DFT results

Crystal & Space group & Functional & Result \\
\hline
TlY2CuO4 & P-3m1 & HSEsol & unit cell volume (8 atoms) 125.1 Å³; volume per atom 15.64 Å³ \\
Nb3TiC4 & Cmmm & PBEsol & unit cell volume (16 atoms) 172.0 Å³ \\
Be3As2 & P-1 & r2SCAN & unit cell volume (30 atoms) 445.5 Å³ \\
PdTiSi & F222 & SevenNet-l3i5 (machine-learned potential) & unit cell volume 368.5 Å³; number of atoms in the cell 24 \\
Au2Hf & I4/mmm & r2SCAN & unit cell volume (6 atoms) 109.6 Å³ \\
Rh2La2Li & P4/mbm & r2SCAN & unit cell volume (Z = 2) 230.1 Å³; volume per atom 23.01 Å³ \\
Bi2SrO6 & P-31m & vdW-DF3-opt2 & unit cell volume (9 atoms) 145.3 Å³ \\
LaH2Br & R-3m & LDA & unit cell volume (hexagonal axes, 24 atoms) 419.4 Å³ \\
GaAl3P3As & Cm & PBEsol & unit cell volume (16 atoms) 335.5 Å³; volume per atom 20.97 Å³ \\
HfSi2O6 & C222 & SevenNet-l3i5 (machine-learned potential) & unit cell volume (Z = 2) 309.9 Å³ \\
Au3Pa & Fm-3m & r2SCAN & unit cell volume 327.4 Å³; number of formula units Z 4 \\
MgZr4Sc & Cmmm & PBEsol & unit cell volume 267.5 Å³; number of formula units Z 2; volume per atom 22.29 Å³ \\